DFT results

We ran SevenNet-0 (machine-learned potential) on intermetallic Ca4Li5Al3 [P2/m, no. 10] and found that its volume of the unit cell is 291.3 Å³ and its number of atoms in the cell is 12.
We ran PET-OMAD-S (machine-learned potential) on SnPbTeSe [P2_1/m, no. 11] and found that its volume of the unit cell (8 atoms) is 238.0 Å³.
We ran DFT-PBE on rutile-type tantalum dioxide and found that its volume of the unit cell (Z = 2) is 71.68 Å³.
When Al6N5P [R3, no. 146] is calculated with PET-OMat-S+D3(BJ) (machine-learned potential), the volume of the unit cell (hexagonal axes, 36 atoms) is 421.5 Å³.
When intermetallic MnCu2Zn6 [C2/m, no. 12] is calculated with DFT-r2SCAN, the volume of the unit cell (Z = 2) is 240.5 Å³.
When CaRh2Si2 (calcium rhodium silicide) [I4/mmm, no. 139] is calculated with r²SCAN+rVV10, the volume of the unit cell is 164.6 Å³ and the number of atoms in the cell is 10.
We ran r²SCAN+U+rVV10 on Fe3(HPO4)2(OH)5·2H2O [Cm] and found that its volume of the unit cell (Z = 2) is 535.1 Å³ and its volume per atom is 8.630 Å³.
We ran DFT-r2SCAN on intermetallic Fe3RuAl8 [P4_2/mnm, no. 136] and found that its volume of the unit cell (Z = 4) is 620.6 Å³.
We ran DFT-r2SCAN on Zr5Ga3B [P63/mcm] and found that its volume of the unit cell (Z = 2) is 331.6 Å³.
When KBaSb (potassium barium antimonide) [P4/nmm, no. 129] is calculated with DFT-r2SCAN, the volume of the unit cell is 297.3 Å³ and the number of atoms in the cell is 6.
We ran DFT-r2SCAN on MnNiAl [P63/mmc] and found that its volume of the unit cell (6 atoms) is 77.64 Å³.
When VNbO4 [I-4m2] is calculated with DFT-PBEsol, the volume of the unit cell is 143.4 Å³ and the number of formula units Z is 2.
When Cr6O (chromium oxide) [P-31m, no. 162] is calculated with PET-MAD-S 1.6 (machine-learned potential), the volume of the unit cell is 75.82 Å³ and the number of formula units Z is 1.
When Ce5Sn4 [P63/mcm] is calculated with DFT-r2SCAN, the volume of the unit cell is 539.6 Å³ and the number of formula units Z is 2.
When YZrGe2 (yttrium zirconium germanide) [Amm2, no. 38] is calculated with r²SCAN+rVV10, the volume of the unit cell (8 atoms) is 163.4 Å³.
We ran DFT-r2SCAN on tetragonal PdO [P42/mmc] and found that its volume of the unit cell (4 atoms) is 50.16 Å³.
We ran DFT-PBEsol on Ag2PbI4 [C2/m] and found that its volume of the unit cell (Z = 2) is 515.1 Å³.
When K2Cu2ThTe4 (potassium copper thorium telluride) [C2/m, no. 12] is calculated with DFT-r2SCAN, the volume of the unit cell is 562.9 Å³ and the number of formula units Z is 2.
When intermetallic NdPt2Al [R-3m, no. 166] is calculated with DFT-PBE, the volume of the unit cell (hexagonal axes, 36 atoms) is 680.4 Å³ and the volume per atom is 18.90 Å³.
When ZnMgSeTe [R3m, no. 160] is calculated with DFT-PBEsol, the volume of the unit cell (hexagonal axes) is 262.3 Å³ and the number of atoms in the cell is 12.
When intermetallic CaNi2Pd2Ga6 [Amm2, no. 38] is calculated with DFT-HSE06, the volume of the unit cell (Z = 2) is 349.7 Å³.
We ran DFT-r2SCAN on intermetallic HfZn16 [Cmcm, no. 63] and found that its volume of the unit cell is 1007 Å³ and its number of atoms in the cell is 68.
We ran DFT-r2SCAN on Zr19N20 [R3m] and found that its volume of the unit cell (hexagonal axes, 117 atoms) is 1439 Å³.
When intermetallic IrRh2Pt12 [I4/m, no. 87] is calculated with DFT-PBEsol, the volume of the unit cell (30 atoms) is 442.4 Å³.